Crystal	Space group	System	Theory	Mean IS (vs. CaSnO3 or SnO2) [mm/s]
RbKSn2Br6	R3	Sn-119 Moessbauer spectrometry	r²SCAN+rVV10	3.91
Ba2Ni5Sn4	C2/m	Sn-119 Moessbauer spectrometry	r2SCAN meta-GGA	1.88
Sc3Sn7	Cmmm	Sn-119 Moessbauer spectrometry	r2SCAN meta-GGA	2.26
Mg2Sn5	Pmmn	Sn-119 Moessbauer spectrometry	r2SCAN meta-GGA	2.55
Ba3Ni2Sn7	Cmmm	Sn-119 Moessbauer spectrometry	r2SCAN meta-GGA	2.26
Ba2AuZn3Sn4	P-4m2	119Sn Mössbauer spectrum	r2SCAN meta-GGA	2.09
Nb12IrSn3	Pmmm	119Sn Mössbauer spectrum	r2SCAN meta-GGA	1.41
La2YRh4Sn3	P-4m2	Sn-119 Moessbauer spectrometry	r2SCAN meta-GGA	1.66